DFT results

With derived from AMSET without the carriers' screening of phonons (r²SCAN's bands fitted to HSE06's, with spin-orbit coupling), and from the phonons' Boltzmann equation (r²SCAN+rVV10), we obtain for TlBiSe₂ (thallium bismuth selenide) [R3̄m] a peak figure of merit with electrons at 600 K for the lattice scaled from 300 K of 0.609. Calculations on chalcopyrite magnesium silicon phosphide [I4̄2d] with derived from AMSET without the carriers' screening of phonons (r²SCAN's bands fitted to HSE06's, with spin-orbit coupling), and from the phonons' Boltzmann equation (r²SCAN) yield a peak figure of merit with electrons at 600 K for the lattice scaled from 300 K of 0.0415.